Simulation summary

When Pb4S3Te [R3m] is calculated with LDA, the volume of the conventional unit cell (hexagonal axes) is 755.4 Å³ and the number of formula units Z is 3.
When Fe4Ta2O9 [Cc] is calculated with r2SCAN+U, the volume of the unit cell is 678.0 Å³, the number of formula units Z is 4 and the volume per atom is 11.30 Å³.
When Hf2NiPtSn2 [R3m] is calculated with GGA-PBE, the cell volume V (hexagonal axes) is 369.8 Å³ and the number of formula units Z is 3.
When FeNi4O5 [C2/m] is calculated with r2SCAN+U, the unit cell volume is 187.0 Å³ and the number of atoms in the cell is 20.